| Compound | Symmetry | Theory | Result |
|---|---|---|---|
| CdZnSe₂ | P3m1 | PET-MAD-S 1.6 (machine-learned potential) | cell volume (4 atoms) 102.8 Å³ |
| Mg₂ScAg | F4̄3m | r²SCAN | unit-cell volume 321.0 Å³; number of formula units Z 4 |
| Ra₆Zr₂Ti₃SnO₁₈ | P3̄m1 | HSE06 | unit cell volume (30 atoms) 418.2 Å³; volume per atom 13.94 Å³ |
| RuPb2 | I4/mcm | PBEsol | unit cell volume (Z = 4) 255.5 Å³ |
| Ca2Ta2NiPd11 | I4/mmm | PBEsol | unit cell volume (32 atoms) 495.7 Å³ |
| K2TlCl3 | Immm | HSE06 | conventional cell volume 394.0 Å³; number of atoms in the cell 12; volume per atom 32.84 Å³ |
| Ge₂MnTe₄ | R3̄m | rev-vdW-DF2 | unit-cell volume (hexagonal axes, Z = 3) 567.2 Å³; volume per atom 27.01 Å³ |
| CdSb₂F₈ | C2/m | r2SCAN+rVV10 | unit cell volume 334.4 Å³; number of atoms in the cell 22 |
| Mg₃IrCu₂ | P3̄m1 | SevenNet-l3i5 (machine-learned potential) | unit cell volume 184.1 Å³; number of atoms in the cell 12 |
| MnP2O7 | P21 | PBE+U | conventional cell volume 249.6 Å³; number of atoms in the cell 20 |
| EuSi₂ | I4/mmm | PBEsol | unit cell volume 134.2 Å³; number of atoms in the cell 6 |
| Ag₃SeO₄F | P4̄3m | optB86b-vdW | unit cell volume (9 atoms) 133.3 Å³ |
| InMoO3 | P-1 | r²SCAN | conventional cell volume 250.4 Å³; number of atoms in the cell 20; volume per atom 12.52 Å³ |
| RbBaZnIO₆ | F4̄3m | r²SCAN | conventional cell volume 534.0 Å³; number of atoms in the cell 40; volume per atom 13.35 Å³ |
| TaVC | P3m1 | PBEsol | unit-cell volume (3 atoms) 36.56 Å³; volume per atom 12.19 Å³ |
| Ta₂B₂C | P6̄m2 | r²SCAN | unit-cell volume (5 atoms) 50.20 Å³ |